Ti6ZnTe2 (space group P-62m) / AM05 / unit cell volume (Z = 1): 156.5 Å³
triclinic SnPt5 (space group P-1, no. 2) / DFT-r2SCAN / unit-cell volume: 95.82 Å³ / number of formula units Z: 1 / volume per atom: 15.97 Å³
orthorhombic AlMnSmO5 (space group Pbam, no. 55) / r2SCAN+U / unit cell volume (Z = 4): 348.5 Å³
hexagonal Cu4Zr3Ge2 (space group P-62m, no. 189) / DFT-PBEsol / unit cell volume: 139.5 Å³ / number of atoms in the cell: 9
orthorhombic Pd2Pt (space group Cmcm, no. 63) / EAM (force field) / cell volume V: 175.8 Å³ / number of atoms in the cell: 12 / volume per atom: 14.65 Å³
trigonal Sn4HfS8Se2 (space group P3m1, no. 156) / PET-MAD-S 1.6+D3(BJ) (machine-learned potential) / conventional cell volume: 351.8 Å³ / number of atoms in the cell: 15
BeZnSeTe (space group P3m1) / RPBE / unit cell volume (Z = 1): 96.35 Å³ / volume per atom: 24.09 Å³
monoclinic AgBaSbSe3 (space group P21/m, no. 11) / DFT-PBEsol / unit cell volume: 325.6 Å³ / number of atoms in the cell: 12
orthorhombic Ni2Gd3 (space group Pnma, no. 62) / DFT-PBE / cell volume V (Z = 4): 473.6 Å³
orthorhombic Sn2Hg3Ag3 (space group Pmm2, no. 25) / DFT-PBE / volume of the unit cell (8 atoms): 175.3 Å³
elpasolite CrKRb2F6 / DFT-PBEsol / unit-cell volume: 678.9 Å³ / number of atoms in the cell: 40
monoclinic MoO3 (molybdenum trioxide) (space group Cc, no. 9) / DFT-HSE06 (remark: doubtful) / volume of the unit cell (Z = 4): 225.7 Å³
In4PAsSb2 (space group Cm) / DFT-PBEsol / unit cell volume (16 atoms): 490.0 Å³ / volume per atom: 30.62 Å³
trigonal Cu3Mn9C2N (space group P-3m1, no. 164) / PET-OMat-S (machine-learned potential) / unit cell volume (Z = 1): 169.7 Å³
Sn6Pb2TeSe7 (space group I4/mmm) / PET-OMAD-S (machine-learned potential) / unit-cell volume: 884.2 Å³ / number of formula units Z: 2 / volume per atom: 27.63 Å³
orthorhombic Pd5Re (space group Cmmm, no. 65) / DFT-HSE06 / volume of the conventional unit cell (12 atoms): 175.8 Å³ / volume per atom: 14.65 Å³
triclinic Mo2CuLi2O8 (space group P-1, no. 2) / PET-OMat-S (machine-learned potential) / cell volume (Z = 1): 145.2 Å³
monoclinic Zn3MgO4 (space group Cm, no. 8) / DFT-PBE / volume of the unit cell (16 atoms): 199.1 Å³
tetragonal Nb2WTaSi4P4 (space group I4mm, no. 107) / SG4 / unit cell volume: 348.7 Å³ / number of formula units Z: 2 / volume per atom: 14.53 Å³
tetragonal MoP (molybdenum phosphide) (space group I41md, no. 109) / PET-OMat-S (machine-learned potential) / cell volume: 116.3 Å³ / number of formula units Z: 4
Ca3Pd5Al2 (space group P4/mbm) / DFT-r2SCAN / unit cell volume: 388.4 Å³ / number of formula units Z: 2
Bi2WO6 (space group Aea2) / DFT-HSE06 / unit cell volume: 508.7 Å³ / number of formula units Z: 4
trigonal HgCdBeTe3 (space group P3m1, no. 156) / DFT-r2SCAN / volume of the unit cell: 186.4 Å³ / number of atoms in the cell: 6 / volume per atom: 31.07 Å³
monoclinic LuScO3 (lutetium scandate) (space group P2/m, no. 10) / DFT-PBE / volume of the unit cell (Z = 2): 120.3 Å³